Calculated properties

Compound  Symmetry  Case  Functional  Remark  Result
Pr2Cu2O5  Pbam  at 300 K  DFT-r2SCAN  -  lattice thermal conductivity 2.7 W/(m K); isotopically pure lattice thermal conductivity 2.7 W/(m K); lattice thermal conductivity in 100 nm grains 2.3 W/(m K); lattice thermal diffusivity 0.96 mm²/s; isochoric heat capacity 2.84 MJ/(m³ K); heat capacity weighted anharmonic linewidth percent of frequency 4.5
Cs3Sr2USe6  C2/m  at 600 K  r2SCAN+rVV10  -  lattice thermal conductivity (a) 0.76 W/(m K); lattice thermal conductivity (b) 0.69 W/(m K); lattice thermal conductivity (c) 0.63 W/(m K)
ordered TiGe0.125Si0.875  P-1  at 300 K  DFT-r2SCAN  metallic, and in good metals electrons carry most of the heat; the lattice part leaves out scattering by electrons, so may be too high  lattice thermal conductivity 16 W/(m K); isotopically pure lattice thermal conductivity 17 W/(m K); lattice thermal conductivity in 100 nm grains 8.7 W/(m K); lattice thermal diffusivity 6.8 mm²/s; isochoric heat capacity 2.36 MJ/(m³ K); heat capacity weighted anharmonic linewidth percent of frequency 0.40
Hg3OCl4  P213  at 300 K  DFT-r2SCAN  -  lattice thermal conductivity 0.37 W/(m K); isotopically pure lattice thermal conductivity 0.37 W/(m K); lattice thermal conductivity in 100 nm grains 0.34 W/(m K); lattice thermal diffusivity 0.24 mm²/s; isochoric heat capacity 1.52 MJ/(m³ K); heat capacity weighted anharmonic linewidth percent of frequency 7.9
Mg3V2O8  R-3m  at 300 K  DFT-r2SCAN  -  lattice thermal conductivity 9.2 W/(m K); isotopically pure lattice thermal conductivity 9.3 W/(m K); lattice thermal conductivity in 100 nm grains 6.3 W/(m K); lattice thermal diffusivity 3.4 mm²/s; isochoric heat capacity 2.71 MJ/(m³ K); heat capacity weighted anharmonic linewidth percent of frequency 1.5
Lu(SeO3)Cl  Pnma  at 300 K  DFT-r2SCAN  -  lattice thermal conductivity (a) 1.2 W/(m K); lattice thermal conductivity (b) 3.9 W/(m K); lattice thermal conductivity (c) 2.2 W/(m K)
ZnMnTe2  P-4m2  at 300 K  r2SCAN+rVV10  -  lattice thermal conductivity 10 W/(m K); isotopically pure lattice thermal conductivity 10 W/(m K); lattice thermal conductivity in 100 nm grains 4.2 W/(m K); lattice thermal diffusivity 7.4 mm²/s; isochoric heat capacity 1.36 MJ/(m³ K); heat capacity weighted anharmonic linewidth percent of frequency 1.1
Ca2Al2O5  Fmmm  at 300 K  DFT-r2SCAN  -  lattice thermal conductivity (a) 6.2 W/(m K); lattice thermal conductivity (b) 5.2 W/(m K); lattice thermal conductivity (c) 5.5 W/(m K)
AgGeSiP3  Cm  at 300 K  DFT-r2SCAN  -  lattice thermal conductivity 11 W/(m K); isotopically pure lattice thermal conductivity 11 W/(m K); lattice thermal conductivity in 100 nm grains 4.5 W/(m K); lattice thermal diffusivity 6.0 mm²/s; isochoric heat capacity 1.78 MJ/(m³ K); heat capacity weighted anharmonic linewidth percent of frequency 1.1
2H-MoS2  P63/mmc  at 600 K  r2SCAN+rVV10  -  lattice thermal conductivity (a) 49 W/(m K); lattice thermal conductivity (b) 49 W/(m K); lattice thermal conductivity (c) 2.1 W/(m K)
MgHfN2  Pnma  at 600 K  DFT-r2SCAN  -  lattice thermal conductivity (a) 7.8 W/(m K); lattice thermal conductivity (b) 16 W/(m K); lattice thermal conductivity (c) 6.6 W/(m K)
HgCd2SeS2  Cmc21  at 300 K  r2SCAN+rVV10  -  lattice thermal conductivity (a) 0.83 W/(m K); lattice thermal conductivity (b) 0.91 W/(m K); lattice thermal conductivity (c) 1.0 W/(m K)
SrGeS2  Pmc2_1  at 300 K  DFT-r2SCAN  -  lattice thermal conductivity 2.3 W/(m K); isotopically pure lattice thermal conductivity 2.3 W/(m K); lattice thermal conductivity in 100 nm grains 1.8 W/(m K); lattice thermal diffusivity 1.4 mm²/s; isochoric heat capacity 1.65 MJ/(m³ K); heat capacity weighted anharmonic linewidth percent of frequency 3.5
SrGaAlTe4  P4/nbm  at 300 K  r2SCAN+rVV10  -  lattice thermal conductivity 1.8 W/(m K); isotopically pure lattice thermal conductivity 1.9 W/(m K); lattice thermal conductivity in 100 nm grains 1.3 W/(m K); lattice thermal diffusivity 1.5 mm²/s; isochoric heat capacity 1.21 MJ/(m³ K); heat capacity weighted anharmonic linewidth percent of frequency 1.3
Ba3Zn3(TeO6)(PO4)2  P321  at 300 K  DFT-r2SCAN  -  lattice thermal conductivity (a) 1.3 W/(m K); lattice thermal conductivity (b) 1.3 W/(m K); lattice thermal conductivity (c) 2.2 W/(m K)
CoPt3  Pm-3m  at 600 K  DFT-r2SCAN  metallic, and in good metals electrons carry most of the heat; by PBEsol, their part is 95 W/(m K) at 300 K; the lattice part leaves out scattering by electrons, so may be too high  lattice thermal conductivity 2.8 W/(m K); isotopically pure lattice thermal conductivity 2.8 W/(m K); lattice thermal conductivity in 100 nm grains 2.2 W/(m K); lattice thermal diffusivity 0.98 mm²/s; isochoric heat capacity 2.83 MJ/(m³ K); heat capacity weighted anharmonic linewidth percent of frequency 3.9